Ti3Ru4Ni2Al3 (P-3m1, no. 164), P-3m1 ordered phase, 67% dissimilar pairs; HSE06 hybrid DFT; density of states within about 0.4 eV of the Fermi energy: 0.354 states/eV per atom
rhombohedral BaBiO3 (R-3), Zn substituting for Bi (site 2 of 2), 1 in 6; DFT (PBEsol); density of states within about 0.4 eV of the Fermi energy: 0.088 states/eV per atom
LaGaAl3 (I4mm, no. 107), V_Al^{×} center (4-fold site), supercell size: 45 atoms; DFT (PBEsol); density of states within about 0.4 eV of the Fermi energy: 0.462 states/eV per atom
URhGa (P-62m, no. 189); HSEsol; density of states within about 0.4 eV of the Fermi energy: 0.498 states/eV per atom; spin polarization near the Fermi level: 8.03 %; largest single-site spin moment (m_max): 1.966 μ_B
Co2Au10InSn3 (Cm), spins ferromagnetic; TM; density of states within about 0.4 eV of the Fermi energy: 0.508 states/eV per atom; spin polarization near the Fermi level: -36.10 %; largest single-site spin moment (m_max): 1.505 μ_B
CrWB4 (P6/mmm, no. 191); optB86b-vdW; density of states within about 0.4 eV of the Fermi energy: 0.565 states/eV per atom; spin polarization near the Fermi level: 26.33 %; largest single-site spin moment (m_max): 1.315 μ_B
LiNbIrAl (P4/nmm, no. 129); DFT-LDA; density of states within about 0.4 eV of the Fermi energy: 0.569 states/eV per atom
In4AsSb3 (P-1), S substituting for As, 1 in 4; GAM; density of states within about 0.4 eV of the Fermi energy: 0.531 states/eV per atom
MoV3Se8 (Pm, no. 6), B_i^{×} center, supercell size: 24 atoms; rVV10; density of states within about 0.4 eV of the Fermi energy: 0.528 states/eV per atom; spin polarization near the Fermi level: -5.83 %; net magnetic moment of the simulation cell (spin only): 0.568 μ_B; largest single-site spin moment (m_max): 0.244 μ_B
AgTe2O5 (C2/c, no. 15), biaxial ε∥ = +1.6%, (001) plane; r²SCAN+D3(BJ); density of states within about 0.4 eV of the Fermi energy: 0.251 states/eV per atom; energy difference ΔE with respect to the unstrained lattice: 2.149 meV/atom; mean biaxial stress (tension positive): 1.542 GPa
CaYAgCu (F-43m, no. 216), Pb_Ag center, 1 out of 8; SG4; density of states within about 0.4 eV of the Fermi energy: 0.663 states/eV per atom
Al2ZrN2 (C2/m, no. 12); LDA (VWN); density of states within about 0.4 eV of the Fermi energy: 0.244 states/eV per atom
γ''-iron mononitride; HSE06 hybrid DFT; density of states within about 0.4 eV of the Fermi energy: 0.311 states/eV per atom
HfTi3Ta4Si4 (Amm2, no. 38); DFT (PBEsol); density of states within about 0.4 eV of the Fermi energy: 0.562 states/eV per atom; mixing energy relative to TiTaSi and HfTaSi in the I4/mmm structure: 10.07 meV/atom
FeNiZn4Cd2 (P4/mmm); DFT-LDA; density of states within about 0.4 eV of the Fermi energy: 0.545 states/eV per atom; spin polarization near the Fermi level: -30.66 %; largest single-site spin moment (m_max): 2.033 μ_B
AgZnBi (C2/m, no. 12), Sb_Zn center, 1 out of 8; AM05; density of states within about 0.4 eV of the Fermi energy: 0.300 states/eV per atom